First-principles data

According to DFT-r2SCAN, Ti₂NbMo intermetallic (space group No. 71) has a volume of the conventional unit cell of 134.2 Å³ and a number of formula units Z of 2.
At the DFT-r2SCAN level, the lanthanum copper zinc antimonide La₁₆Cu₁₅ZnSb₃₂ (space group No. 121) shows a volume of the conventional unit cell of 3227 Å³ and a number of formula units Z of 2.
At the DFT-PBEsol level, Sb₃AsSe₃ (space group No. 160) shows a volume of the conventional unit cell (hexagonal axes) of 612.7 Å³, a number of formula units Z of 3 and a volume per atom of 29.18 Å³.
At the DFT-r2SCAN level, In3Ga4Sb3As4 (space group R3m) shows a volume of the conventional unit cell (hexagonal axes, Z = 3) of 1171 Å³.
According to DFT-r2SCAN, Ca₃TeC₃ (space group No. 187) has a volume of the conventional unit cell of 144.0 Å³ and a number of atoms in the cell of 7.
According to r²SCAN+rVV10, C₂₆H₃₂N₄O₈Zn (space group No. 2) has a volume of the conventional unit cell (71 atoms) of 612.7 Å³.
At the r²SCAN+rVV10 level, AlO(NO₃) (space group No. 61) shows a volume of the conventional unit cell (Z = 8) of 542.4 Å³.
According to DFT-r2SCAN, Tl2InTaS5 (space group C2/m) has a volume of the conventional unit cell (Z = 4) of 927.0 Å³.
According to DFT-PBEsol, Al₄As₃PO₁₆ (space group No. 82) has a volume of the conventional unit cell (48 atoms) of 782.8 Å³.
At the r²SCAN+U level, the calcium iron fluoride CaFeF₆ (space group No. 132) shows a volume of the conventional unit cell (Z = 2) of 194.2 Å³.
According to DFT-HSE06, the titanium phosphide TiP₄ (space group No. 15) has a volume of the conventional unit cell (20 atoms) of 337.1 Å³.
According to PBE+D3(BJ), cinnabar (HgS) (space group No. 154) has a volume of the conventional unit cell (6 atoms) of 142.9 Å³.
According to DFT-PBEsol, ordered Ga₀.₅Al₀.₅P (space group No. 156) has a volume of the conventional unit cell (8 atoms) of 162.3 Å³.
At the rev-vdW-DF2 level, Li₂Mo₂O₅(SeO₃)₂ (space group No. 31) shows a volume of the conventional unit cell of 2670 Å³, a number of atoms in the cell of 204 and a volume per atom of 13.09 Å³.
According to DFT-r2SCAN, the strontium gallium silicide Sr₂Ga₃Si (space group No. 187) has a volume of the conventional unit cell (Z = 1) of 148.6 Å³ and a volume per atom of 24.77 Å³.
At the rigid-ion Morse (force field) level, rutile-type ZrO2 (space group P42/mnm) shows a volume of the conventional unit cell (Z = 2) of 76.76 Å³.
At the vdW-DF3-opt1 level, CdZn₃S₂Te₂ (space group No. 160) shows a volume of the conventional unit cell (hexagonal axes) of 599.4 Å³ and a number of formula units Z of 3.
At the r²SCAN+U+rVV10 level, the yttrium bismuth cobalt oxide YBiCoO₆ (space group No. 2) shows a volume of the conventional unit cell of 896.4 Å³ and a number of formula units Z of 8.
At the DFT (LDA) level, GeSeS (space group No. 10) shows a volume of the conventional unit cell of 120.9 Å³, a number of atoms in the cell of 6 and a volume per atom of 20.14 Å³.
According to r²SCAN+rVV10, the lithium aluminum chloride Li₆AlCl₉ (space group No. 162) has a volume of the conventional unit cell (Z = 1) of 287.0 Å³.
At the r²SCAN+rVV10 level, Sr2Cu2HgO2Se2 (space group I4/mmm) shows a volume of the conventional unit cell of 332.3 Å³, a number of formula units Z of 2 and a volume per atom of 18.46 Å³.
At the r²SCAN+rVV10 level, Ag₂SnTeS₂ (space group No. 36) shows a volume of the conventional unit cell (Z = 4) of 641.8 Å³ and a volume per atom of 26.74 Å³.
According to r²SCAN+SOC, the yttrium rhenium platinum silicide Y₂RePt₃Si₄ (space group No. 115) has a volume of the conventional unit cell (10 atoms) of 170.5 Å³ and a volume per atom of 17.05 Å³.
According to DFT-PBEsol, Cs₄SnTeS₃ (space group No. 160) has a volume of the conventional unit cell (hexagonal axes, 27 atoms) of 1080 Å³ and a volume per atom of 39.99 Å³.
At the DFT-r2SCAN level, TaNbO₂N₂ (space group No. 12) shows a volume of the conventional unit cell of 324.0 Å³ and a number of formula units Z of 4.
At the DFT-r2SCAN level, Be₂Si₈C₉ (space group No. 115) shows a volume of the conventional unit cell of 742.5 Å³ and a number of atoms in the cell of 76.
At the r²SCAN+U+rVV10 level, Zn2FeTa2O8 (space group C2/c) shows a volume of the conventional unit cell (52 atoms) of 585.0 Å³.
According to DFT-r2SCAN, NaCoGeO4 (space group P2/c) has a volume of the conventional unit cell of 153.7 Å³ and a number of atoms in the cell of 14.
At the MACE-MPA-0 (machine-learned potential) level, Ti₃Nb₃Pt₂ intermetallic (space group No. 155) shows a volume of the conventional unit cell (hexagonal axes) of 400.7 Å³ and a number of atoms in the cell of 24.
According to DFT-r2SCAN, bcc Mo has a volume of the conventional unit cell of 31.40 Å³, a number of atoms in the cell of 2 and a volume per atom of 15.70 Å³.
At the DFT-HSE06 level, BaEuIrZn₆ intermetallic (space group No. 156) shows a volume of the conventional unit cell of 191.6 Å³ and a number of formula units Z of 1.
According to DFT-PBEsol, the titanium chromium nitride TiCrN₂ (space group No. 123) has a volume of the conventional unit cell of 35.73 Å³ and a number of formula units Z of 1.